First-principles data

Cd3ZnO8 (space group R-3)
functional: MACE-MPA-0 (machine-learned potential)
cell volume (hexagonal axes): 440.3 Å³
number of formula units Z: 3

SnGeO4 (space group I41md)
functional: hybrid DFT (HSE06)
cell volume (24 atoms): 255.9 Å³

Ni6FeMn (space group P4/mmm)
functional: PET-OMat-S (machine-learned potential)
cell volume (8 atoms): 89.22 Å³

InGaAl4Sb4As2 (space group Cm)
functional: DFT-PBEsol
cell volume: 668.7 Å³
number of atoms in the cell: 24
volume per atom: 27.86 Å³

Ga2Co2Ir2TiHf (space group P-4m2)
functional: DFT-PBEsol
cell volume (8 atoms): 110.8 Å³
volume per atom: 13.85 Å³

NbS2IBr (space group P-1)
functional: rVV10
cell volume: 269.9 Å³
number of formula units Z: 2
volume per atom: 26.99 Å³

Mn2VSi (space group F-43m)
functional: MACE-MPA-0 (machine-learned potential)
cell volume (16 atoms): 181.9 Å³

RhPS (space group Pmn21)
functional: DFT (r2SCAN)
cell volume: 93.20 Å³
number of formula units Z: 2

FeBaF4 (space group Cmc21)
functional: HSEsol
cell volume: 355.9 Å³
number of formula units Z: 4
volume per atom: 14.83 Å³

Zn2Pd2Ca (space group I4/mmm)
functional: HSE12
cell volume (10 atoms): 191.4 Å³

Sc8AsP3S4 (space group R-3m)
functional: DFT (r2SCAN)
cell volume (hexagonal axes): 888.5 Å³
number of formula units Z: 3

Hf6C3N2O (space group C2/m)
functional: DFT (r2SCAN)
cell volume (Z = 2): 290.2 Å³

Li4O (space group R-3m)
functional: DFT (r2SCAN)
cell volume (hexagonal axes): 175.3 Å³
number of atoms in the cell: 15

Cu3Ir4Ge2 (space group P-3m1)
functional: DFT (r2SCAN)
cell volume (Z = 1): 119.3 Å³

GeCl4 (space group I-42m)
functional: r²SCAN+D3(BJ)
cell volume (Z = 2): 291.9 Å³
volume per atom: 29.19 Å³

BiSb3Nb4O16 (space group P1)
functional: hybrid DFT (HSE06)
remark: doubtful: the cell isn't fully relaxed
cell volume: 338.3 Å³
number of formula units Z: 1
volume per atom: 14.10 Å³

Y2CuGa (space group Fm-3m)
functional: OFR2
cell volume (Z = 4): 342.7 Å³
volume per atom: 21.42 Å³

ZnGaHf (space group Imma)
functional: DFT-PBEsol
cell volume: 191.7 Å³
number of formula units Z: 4

Ba2TeH2 (space group I4/mmm)
functional: PET-MAD-S 1.6+D3(BJ) (machine-learned potential)
cell volume: 262.6 Å³
number of formula units Z: 2

Tb3Fe5O12 (space group Ia-3d)
functional: optB86b-vdW
cell volume (Z = 8): 1885 Å³

IrMo (space group P-6m2)
functional: RPBE
cell volume: 30.25 Å³
number of formula units Z: 1

PtRu3 (space group Imm2)
functional: SevenNet-0 (machine-learned potential)
cell volume: 115.4 Å³
number of atoms in the cell: 8
volume per atom: 14.43 Å³

PbGeSiO6 (space group P2)
functional: DFT-PBE
cell volume (Z = 1): 164.2 Å³
volume per atom: 18.24 Å³

PbZnSe2 (space group P-4m2)
functional: DFT (r2SCAN)
cell volume: 120.2 Å³
number of formula units Z: 1